Li4CaAs2 (lithium calcium arsenide) [R-3m, No. 166] by DFT (r2SCAN) -> distance to the next valence band 0.00 eV
Na4La3CeS8 [R-3m], at 600 K by r²SCAN+rVV10 -> median free path (heat carriers) 10 nm, median speed (heat carriers) 2.4 km/s, median lifetime (heat carriers) 3.9 ps